Simulation summary

| compound | symmetry | theory | result |
|---|---|---|---|
| NiO₈PbSe₂ | R3̄ | r2SCAN+U | distance to the convex hull 37 meV atom⁻¹; crystal density 5.96 g/cc; formation enthalpy with spin-orbit coupling -0.994 eV per atom |
| Y5Sb3F | P63/mcm | r²SCAN | distance to the convex hull 100 meV atom⁻¹; E_coh 4.77 eV per atom; crystal density 6.31 g/cc; formation enthalpy with spin-orbit coupling -1.530 eV per atom |